DFT (r2SCAN) gives MgZrN2 (R-3m) a unit-cell volume (hexagonal axes) of 137.5 Å³, a number of atoms in the cell of 12 and a volume per atom of 11.46 Å³.
r2SCANh gives Sr₃Al₃TaSi₂O₁₄ (P321) a unit-cell volume (23 atoms) of 292.3 Å³ and a volume per atom of 12.71 Å³.
DFT (PBEsol) gives BaTiN₂ (P4/nmm) a cell volume (Z = 2) of 124.3 Å³.
WC gives BaSr2Ti3O9 (Cmmm) a volume of the conventional unit cell (Z = 2) of 361.9 Å³.